DFT results

Mo₅WTa₂N₈ (P3m1, #156), P on the N site (P_{N}) (site 3 of 8), 12.5% P doping | r2SCAN | D(E) averaged from about 0.4 eV below to about 0.4 eV above EF: 0.390 states/eV per atom
Cu3Au-type Ir₃Ta, Ag on the Ir site (Ag_{Ir}), substituted fraction x = 1/24 | PBEsol | D(E) averaged from about 0.4 eV below to about 0.4 eV above EF: 0.400 states/eV per atom
CuGeAsTe (R3m, #160), Sn on the As site (Sn_{As}), substituted fraction x = 1/7 | r²SCAN+SOC | D(E) averaged from about 0.4 eV below to about 0.4 eV above EF: 0.246 states/eV per atom
Pb₃La₅Se (P6₃/mcm, #193) | optB88-vdW | D(E) averaged from about 0.4 eV below to about 0.4 eV above EF: 0.741 states/eV per atom
GaMg₃Ca₂ (R3̄m, #166), Si on the Ga site (Si_{Ga}), 25% Si doping | PBEsol | D(E) averaged from about 0.4 eV below to about 0.4 eV above EF: 0.620 states/eV per atom
ZrIr2Cu (P4/mmm), neutral Cu vacancy, 32-atom cell | PBEsol | D(E) averaged from about 0.4 eV below to about 0.4 eV above EF: 0.739 states/eV per atom
ReB (I4₁/amd, #141) | r2SCAN | D(E) averaged from about 0.4 eV below to about 0.4 eV above EF: 0.436 states/eV per atom
ZnNi₆Ti (P4/mmm, #123), neutral Zn vacancy (V_{Zn}), calculated in a cell of 32 atoms | PBEsol | D(E) averaged from about 0.4 eV below to about 0.4 eV above EF: 1.001 states/eV per atom | spin polarization P close to the Fermi level: -27.50 % | cell spin magnetic moment: 5.669 μB | largest on-site spin moment: 0.325 μB
gamma′-Ni3Al (Pm-3m), Fe substituting for Al, 12.5% Fe | MS0 | D(E) averaged from about 0.4 eV below to about 0.4 eV above EF: 0.435 states/eV per atom | spin polarization P close to the Fermi level: -44.36 % | cell spin magnetic moment: 12.82 μB | largest on-site spin moment: 3.211 μB
Y₅Ge₃ (P6₃/mcm, #193), Sc on the Y site (Sc_{Y}) (8-fold site), substituted fraction x = 1/20 | PBEsol | D(E) averaged from about 0.4 eV below to about 0.4 eV above EF: 0.659 states/eV per atom
delta-Al₃FeSi₂ (Pbcn, #60), Zn on the Fe site (Zn_{Fe}), 12.5% Zn doping | N12 | D(E) averaged from about 0.4 eV below to about 0.4 eV above EF: 0.271 states/eV per atom
Mo₂Ti (Fd3̄m, #227), Mn on the Mo site (Mn_{Mo}), substituted fraction x = 1/16 | LDA | D(E) averaged from about 0.4 eV below to about 0.4 eV above EF: 0.764 states/eV per atom
AlYLaMg (F4̄3m, #216) | WC | D(E) averaged from about 0.4 eV below to about 0.4 eV above EF: 0.755 states/eV per atom
AuMgBaSiGe (C222₁, #20) | PBEsol (remark: doubtful: it relaxed to a cell whose proportions differ from the given one's by over 8%) | D(E) averaged from about 0.4 eV below to about 0.4 eV above EF: 0.279 states/eV per atom | alloy formation enthalpy from the I4̄m2 parent compounds BaMgAuSi₂ and BaMgAuGe₂: -0.894 meV per atom
BiSn₃Ag₄Ba₂ (P4̄m2, #115), Sb on the Sn site (Sb_{Sn}) (4-fold site), substituted fraction x = 1/12 | mBEEF | D(E) averaged from about 0.4 eV below to about 0.4 eV above EF: 0.444 states/eV per atom
BiZrMg (P4/nmm, #129) | r2SCAN | D(E) averaged from about 0.4 eV below to about 0.4 eV above EF: 0.412 states/eV per atom